PET-OMat-S (machine-learned potential) gives wurtzite magnesium selenide a total energy with respect to the NiAs structure type of -31.18 meV/atom.